First-principles data

orthorhombic holmium manganite, 300 K by r2SCAN+U -> cubic forces at classical thermal displacements percent of harmonic 15, four phonon percent of heat carrying phonons scattering 8, tunnelling percent of conductivity 8
cadmium chromate in #63, 300 K by r²SCAN -> cubic forces at classical thermal displacements percent of harmonic 14, four phonon percent of heat carrying phonons scattering 18, tunnelling percent of conductivity 6
CaFeO2Cl in #12, 600 K by r2SCAN+U -> cubic forces at classical thermal displacements percent of harmonic 25, four phonon percent of heat carrying phonons scattering 16, tunnelling percent of conductivity 17
Ag2In2Te3Se in C2, at 300 K by r2SCAN+rVV10 -> cubic forces at classical thermal displacements percent of harmonic 24, four phonon percent of heat carrying phonons scattering 30, tunnelling percent of conductivity 9
monoclinic ruthenium tetraphosphide, 300 K by r²SCAN -> cubic forces at classical thermal displacements percent of harmonic 12, four phonon percent of heat carrying phonons scattering 4, tunnelling percent of conductivity 1
Ca2TiSnSi2O10 in #2, 300 K by r²SCAN -> cubic forces at classical thermal displacements percent of harmonic 14, four phonon percent of heat carrying phonons scattering 18, tunnelling percent of conductivity 20
CaMg5P4 in P-3m1, at 600 K by r²SCAN -> cubic forces at classical thermal displacements percent of harmonic 27, four phonon percent of heat carrying phonons scattering 23, tunnelling percent of conductivity 25
PdO2 in R-3m, at 300 K by r2SCAN+rVV10 -> cubic forces at classical thermal displacements percent of harmonic 12, four phonon percent of heat carrying phonons scattering 6, tunnelling percent of conductivity 0.00
Ba2Si3O8 in P21, at 600 K by r²SCAN -> cubic forces at classical thermal displacements percent of harmonic 20, four phonon percent of heat carrying phonons scattering 23, tunnelling percent of conductivity 53
Ti2Pd2InSb in #122, 300 K by r²SCAN -> cubic forces at classical thermal displacements percent of harmonic 16, four phonon percent of heat carrying phonons scattering 5, tunnelling percent of conductivity 2
SrLaAsSe in #160, 300 K by r2SCAN+rVV10 -> cubic forces at classical thermal displacements percent of harmonic 17, four phonon percent of heat carrying phonons scattering 14, tunnelling percent of conductivity 1
tetragonal yttrium pyrogermanate, 300 K by r²SCAN -> cubic forces at classical thermal displacements percent of harmonic 15, four phonon percent of heat carrying phonons scattering 9, tunnelling percent of conductivity 14
Sr2AlRuO6 in #225, 600 K by r²SCAN -> cubic forces at classical thermal displacements percent of harmonic 22, four phonon percent of heat carrying phonons scattering 26, tunnelling percent of conductivity 21
SrAg(SeO3)2 in #15, 600 K by r²SCAN -> cubic forces at classical thermal displacements percent of harmonic 24, four phonon percent of heat carrying phonons scattering 29, tunnelling percent of conductivity 33
Mg3Se2S in #71, 300 K by r²SCAN -> cubic forces at classical thermal displacements percent of harmonic 19, four phonon percent of heat carrying phonons scattering 11, tunnelling percent of conductivity 4
BaGa2Te4 in #125, 600 K by r2SCAN+rVV10 -> cubic forces at classical thermal displacements percent of harmonic 29, four phonon percent of heat carrying phonons scattering 14, tunnelling percent of conductivity 11
MgInGaSe4 in I-4, at 600 K by r2SCAN+rVV10 -> cubic forces at classical thermal displacements percent of harmonic 27, four phonon percent of heat carrying phonons scattering 14, tunnelling percent of conductivity 4
PaOBr3 in C2/m, at 300 K by r2SCAN+rVV10 -> cubic forces at classical thermal displacements percent of harmonic 18, four phonon percent of heat carrying phonons scattering 23, tunnelling percent of conductivity 8
La2Al2GeS8 in #36, 600 K by r²SCAN -> cubic forces at classical thermal displacements percent of harmonic 24, four phonon percent of heat carrying phonons scattering 10, tunnelling percent of conductivity 25
Cd2OSe in #62, 300 K by r²SCAN -> cubic forces at classical thermal displacements percent of harmonic 26, four phonon percent of heat carrying phonons scattering 21, tunnelling percent of conductivity 16
MgRuO4 in #14, 300 K by r²SCAN -> cubic forces at classical thermal displacements percent of harmonic 17, four phonon percent of heat carrying phonons scattering 8, tunnelling percent of conductivity 5
TiV3O8 in #1, 300 K by r2SCAN+U -> cubic forces at classical thermal displacements percent of harmonic 16, four phonon percent of heat carrying phonons scattering 4, tunnelling percent of conductivity 6
La4O4Se3 in #38, 600 K by r²SCAN -> cubic forces at classical thermal displacements percent of harmonic 23, four phonon percent of heat carrying phonons scattering 11, tunnelling percent of conductivity 13
half-Heusler HoNiBi, 600 K by r²SCAN -> cubic forces at classical thermal displacements percent of harmonic 21, four phonon percent of heat carrying phonons scattering 12, tunnelling percent of conductivity 2
kesterite copper zinc germanium sulfide, 600 K by r²SCAN -> cubic forces at classical thermal displacements percent of harmonic 29, four phonon percent of heat carrying phonons scattering 22, tunnelling percent of conductivity 6
Ra2ScO3F in #107, 600 K by r²SCAN -> cubic forces at classical thermal displacements percent of harmonic 21, four phonon percent of heat carrying phonons scattering 16, tunnelling percent of conductivity 15
yttrium manganite in #185, 300 K by r2SCAN+U -> cubic forces at classical thermal displacements percent of harmonic 15, four phonon percent of heat carrying phonons scattering 4, tunnelling percent of conductivity 7
AuScSnS3 in #63, 300 K by r²SCAN -> cubic forces at classical thermal displacements percent of harmonic 23, four phonon percent of heat carrying phonons scattering 20, tunnelling percent of conductivity 12
antiperovskite Ca3BiN, 600 K by r²SCAN -> cubic forces at classical thermal displacements percent of harmonic 19, four phonon percent of heat carrying phonons scattering 14, tunnelling percent of conductivity 11
Mg2MnIn3S8 in #12, 300 K by r²SCAN -> cubic forces at classical thermal displacements percent of harmonic 19, four phonon percent of heat carrying phonons scattering 7, tunnelling percent of conductivity 6
CsAgUTe3 in #63, 300 K by r2SCAN+rVV10 -> cubic forces at classical thermal displacements percent of harmonic 24, four phonon percent of heat carrying phonons scattering 8, tunnelling percent of conductivity 7
In2GaVO6 in #146, 300 K by r2SCAN+U -> cubic forces at classical thermal displacements percent of harmonic 16, four phonon percent of heat carrying phonons scattering 4, tunnelling percent of conductivity 6